First-principles data

hybrid DFT (HSE06) gives RhCu<sub>5</sub>Au<sub>4</sub> (space group P4/mmm) a size of the largest magnetic moment inside any rhodium atomic sphere of 0.87 Bohr magnetons.

DFT (r2SCAN) gives Zn(N3)2 (space group C2) a magnetic moment of 0.00 μB/atom.

DFT (r2SCAN) gives In<sub>3</sub>Te<sub>2</sub>S<sub>2</sub> (space group C2/m) a mean density of states in a window of roughly ±0.2 eV centred on E<sub>F</sub> of 0.228 states/eV per atom.

DFT (r2SCAN) gives Y<sub>2</sub>ZrIr<sub>4</sub>Ge<sub>3</sub> (space group P-4m2) an average Bader volume of Y of 15.2 Å^3, an average Bader volume of Zr of 13.8 Å^3, an average Bader volume of Ir of 23.5 Å^3 and an average Bader volume of Ge of 15.7 Å^3.

r2SCAN with HSE06 band edges gives AlAs(001) covered by WIr<sub>3</sub> (remark: this method failed its lab check) an E<sub>c</sub> − E<sub>F</sub> at the interface of 0.80 eV and an E<sub>F</sub> − E<sub>v</sub> at the interface of 1.19 eV.

DFT (r2SCAN) gives TiTaC2 (space group I41/amd) a r2SCAN resistivity of a square wire of width 8 nm at 300 K of 20.5 uOhm cm.

r2SCAN+U predicts that Ba<sub>3</sub>Mo<sub>2</sub>O<sub>2</sub>(PO<sub>4</sub>)<sub>4</sub> (space group P-1) has a number of electrons in occupied 5p states per Ba atom of 6.0, a centroid of the occupied Ba 5p PDOS (E<sub>VBM</sub> = 0) of -11.22 eV, a number of electrons in occupied 4d states per Mo atom of 3.5, a centroid of the occupied Mo 4d PDOS (E<sub>VBM</sub> = 0) of -4.65 eV, a number of electrons in occupied 3p states per P atom of 1.0 and a centroid of the occupied P 3p PDOS (E<sub>VBM</sub> = 0) of -5.78 eV.

r2SCAN+rVV10 gives LiIn<sub>3</sub>GaP<sub>3</sub>TeS (space group P2) a calculated bandgap of 1.35 eV.

hybrid DFT (HSE06) gives Hf<sub>3</sub>TiSn<sub>4</sub>O<sub>12</sub> (space group Pm) a magnetic moment of 0.00 μB/atom.

r2SCAN+rVV10 predicts that melt-quenched amorphous HfO<sub>2</sub>–MgO (94 mol% HfO<sub>2</sub>, 6 mol% MgO) (remark: a learned potential made the glass) has a harmonic specific heat at 100 K of 0.116 J g⁻¹ K⁻¹, a harmonic specific heat at 150 K of 0.173 J g⁻¹ K⁻¹, a harmonic specific heat at 200 K of 0.218 J g⁻¹ K⁻¹, a harmonic specific heat at 250 K of 0.252 J g⁻¹ K⁻¹, a harmonic specific heat at 300 K of 0.277 J g⁻¹ K⁻¹ and a harmonic specific heat at 400 K of 0.309 J g⁻¹ K⁻¹.

RPA gives layered perovskite strontium orthotitanate (with r2SCAN cell and atomic positions) a cohesive energy of 5.82 eV/atom.

DFT (r2SCAN) gives LaFeSi (space group P4/nmm) a highest phonon frequency ω<sub>max</sub> of 335 cm^-1, a centroid of the phonon DOS of 179 cm^-1, a T<sub>D</sub> derived from the average phonon frequency of 343 K, a largest gap in the phonon spectrum of 25 cm^-1, a zero-point vibrational energy (ZPVE) of 33.2 meV/atom and a c<sub>v</sub> at 298 K of 0.311 J g⁻¹ K⁻¹.

r2SCAN+rVV10 with HSE06 band edges gives S on In's site in BiInS3 (space group P21/m) (in the growth that favours it most) a formation energy E<sub>f</sub> of the defect with charge +1 for a Fermi level at the top of the valence band of 0.76 eV, a formation energy E<sub>f</sub> of the defect with charge 0 for a Fermi level at the top of the valence band of 1.55 eV and a formation energy E<sub>f</sub> of the defect with charge -1 for a Fermi level at the top of the valence band of 2.60 eV.

DFT (r2SCAN) gives ScPtGaAl (space group Amm2) (remark: metallic, and in good metals electrons carry most of the heat) a ratio of bulk to shear moduli (K/G) of 2.05, a longitudinal sound velocity of 5.05 km s⁻¹, a sound velocity v<sub>T</sub> (shear mode) of 2.74 km s⁻¹, a mean acoustic wave velocity of 3.06 km s⁻¹, a Debye temperature of 354 K and a minimum phonon thermal conductivity of 0.88 W m-1 K-1.

DFT (r2SCAN) gives Ti<sub>3</sub>P (space group Pnma) a crystallographic density D<sub>x</sub> of 4.68 g/cm^3, a cohesive energy of 5.25 eV/atom and a DOS at the Fermi level of 0.969 per eV per atom. In experiments on Ti3P (P42/n), the density is 4.64 g/cm³ (X-ray).

DFT (r2SCAN) predicts that Ag6InAl (space group P4/mmm) has a modulus of elasticity in shear of 23.7 GPa, a modulus of elasticity of 65.8 GPa, a Poisson's ratio (μ) of 0.39, a crystallographic density D<sub>x</sub> of 9.36 g/cm^3, a bulk modulus of 99.7 GPa and a universal anisotropy factor A<sub>U</sub> of 5.4.